[r2SCAN meta-GGA] orthorhombic Ba2SiO4 [Pnma]: B_0 = 80 GPa
[r2SCAN meta-GGA] Al1 Ge1 Pr1(001) surface [#109], outermost layer half a plane of Al, subsurface Ge: E_vac − E_F = 4.2 eV